Computed values

[r2SCAN meta-GGA] V5Fe4Co (space group P4/mmm, No. 123): convex hull distance ΔE_hull = 78 meV atom⁻¹, atomisation energy per atom = 4.74 eV per atom, N(EF) = 0.84 per eV per atom, bare electronic specific heat coefficient γ = 19.9 mJ/(mol K²), crystallographic density Dx = 7.18 g/cm³
[r2SCAN meta-GGA] WRuIr2 (space group Ama2, No. 40): convex hull distance ΔE_hull = 16 meV atom⁻¹, atomisation energy per atom = 7.47 eV per atom, N(EF) = 0.39 per eV per atom, bare electronic specific heat coefficient γ = 3.72 mJ/(mol K²), crystallographic density Dx = 19.46 g/cm³, E_form (SOC) = -0.339 eV per atom
[r2SCAN meta-GGA] TlYbS2 (space group R-3m, No. 166): S_vib(50 K) = 33.6 J/(mol K), S_vib(100 K) = 72.8 J/(mol K), S_vib(200 K) = 129.2 J/(mol K), S_vib(298 K) = 166.4 J/(mol K), S_vib(600 K) = 234.4 J/(mol K), S_vib(1000 K) = 285.2 J/(mol K)
[r2SCAN meta-GGA] Co3Sn2: reaction volume change ΔV/V0 (elements → compound) = -12.1 %, formation energy relative to the pure elements = 13.95 kJ/mol, energy above competing phases = 18.5 kJ/mol, tensile modulus = 132 GPa, inverse volume compressibility = 124 GPa, modulus of rigidity = 50 GPa
[r²SCAN+U] La5Mo2O12 (space group P1, No. 1): S_vib(50 K) = 30 J/(mol K), S_vib(100 K) = 110 J/(mol K), S_vib(200 K) = 283 J/(mol K), S_vib(298 K) = 426 J/(mol K), S_vib(600 K) = 722 J/(mol K), S_vib(1000 K) = 956 J/(mol K)
[r2SCAN meta-GGA] Zr3RhC (space group Cmcm, No. 63): convex hull distance ΔE_hull = 30 meV atom⁻¹, atomisation energy per atom = 6.79 eV per atom, N(EF) = 0.91 per eV per atom, bare electronic specific heat coefficient γ = 10.70 mJ/(mol K²), crystallographic density Dx = 7.44 g/cm³
[PBEsol+DMFT] Ru4Ag2CuNi5 (space group Cm), Cm order with 44% unlike pairs: Sommerfeld coefficient γ = 96.76 mJ/(mol K²)
[PBEsol+DMFT] Fe5Ni (space group P4/mmm), -1.5% uniaxial strain along [001] (remark: not the ground state): Sommerfeld coefficient γ = 139.56 mJ/(mol K²)